We ran SCAN on AuTeH (space group P-1, #2) and found that its computed band gap is 0.00 eV.

When Sc2Se3 (space group R-3c) (on the lattice of Sc2S3) is calculated with DFT-PBEsol, the computed band gap is 0.57 eV. When unstrained Sc2Se3 (Fddd) is measured, the band gap is 2.13 eV.

We ran DFT-HSE06 on C24H28N4O4 (space group P-1, #2) and found that its computed band gap is 3.75 eV.

When AgHg2GaTe4 (space group I-42m) is calculated with r²SCAN+rVV10 (remark: without spin-orbit coupling), the computed band gap is 0.15 eV.

When AuCuPd2 (space group R3m, #160) is calculated with DFT-HSE06, the computed band gap is 0.00 eV.

When La11Ni4Si6 (space group C2/m) is calculated with DFT-r2SCAN, the computed band gap is 0.00 eV.

When CoZrGe (space group P-62m, #189) is calculated with DFT-r2SCAN, the computed band gap is 0.00 eV.

When AgCuNi (space group Imma, #74) (under 4.5 GPa pressure) is calculated with optB88-vdW, the computed band gap is 0.00 eV.

We ran DFT-r2SCAN on Pt3Mo (space group R-3m, #166) and found that its computed band gap is 0.00 eV.

When InGa7Te3Se5 (space group P3m1) (-3% biaxial strain in the (0001) plane) is calculated with GW (G0W0 from r²SCAN), the computed band gap is 0.83 eV.

When NaScSSe (space group R3m, #160) (using the ScAgSSe cell parameters) is calculated with DD-r²SCANH, the computed band gap is 3.11 eV.

When Ga2Ti6C (space group P4/mmm, #123) (+2% uniaxial deformation along [001], cell otherwise fixed) is calculated with DFT-PBEsol, the computed band gap is 0.00 eV.

When CdGa4As4S (space group R3m) is calculated with DFT-r2SCAN, the computed band gap is 0.87 eV.

When TiFeAl (space group Pnma) is calculated with DFT-r2SCAN, the computed band gap is 0.00 eV.

We ran DFT-HSE06 on CdPd3Zr3As2 (space group Imm2, #44) and found that its computed band gap is 0.26 eV.

We ran DFT-HSE06 on V12O29 (space group P-1) and found that its computed band gap is 1.15 eV.

We ran DFT-HSE06 on SnTiCaO5 (space group C2/c, #15) and found that its computed band gap is 3.87 eV.

When Sn2HfSiO8 (space group Pmmm, #47) is calculated with CAM-B3LYP, the computed band gap is 6.98 eV.

We ran DFT (LDA) on In2NaI3 (space group Immm, #71) (under biaxial strain of -1.5% in the (010) plane) and found that its computed band gap is 1.09 eV.

When KBr·H2O (space group Pmma, #51) is calculated with DFT-HSE06, the computed band gap is 5.71 eV.

We ran DFT-HSE06 on Ni9WSb2 (space group P4/mmm, #123) and found that its computed band gap is 0.00 eV.

When TiNbCN (space group P-6m2, #187) is calculated with DFT-HSE06, the computed band gap is 0.00 eV.

We ran DFT-r2SCAN on Mo4AlN5 (space group I4/mmm, #139) and found that its computed band gap is 0.00 eV.

When alpha-Bi2SeO5 (space group Aem2) (+4.5% biaxial strain in the (010) plane) is calculated with sX-LDA, the computed band gap is 4.06 eV.

We ran DD-RSH-CAM with spin-orbit coupling on AlGaAg2Te4 (space group I-4, #82) and found that its computed band gap is 1.76 eV.

When In2Al3As3P2 (space group R3m) (+1% biaxial strain in the (0001) plane) is calculated with WC, the computed band gap is 1.28 eV.

When 8H-ZnS (ε_biax = +1.6% in the (11-20) plane, all other strains zero) is calculated with DFT-HSE06, the computed band gap is 3.20 eV. In the lab, unstrained ZnS (8H, P63mc) shows a band gap of 3.83 eV.

When ordered TiI2.5Br0.5 (space group Amm2, #38) (under biaxial strain of +1% in the (001) plane) is calculated with HSE06+D3, the computed band gap is 1.55 eV.

When PdAg4F7 (space group P1, #1) is calculated with DFT-HSE06, the computed band gap is 1.39 eV.

When Ga4Si3GeO14 (space group R-3m, #166) is calculated with DFT-HSE06, the computed band gap is 3.40 eV.

We ran DD-RSH-CAM on AlPGeS (space group P3m1) and found that its computed band gap is 1.93 eV.

When Ga2AlNi3Fe3Ta3 (space group Imm2, #44) is calculated with HISS, the computed band gap is 0.00 eV.